Calculated properties

- Zr₃Co (Pnma): BEEF-vdW magnetic moment 0.00 μB/formula unit
- Ga₁₀ON₈ (P3m1): r²SCAN total magnetic moment per formula unit 0.00 μB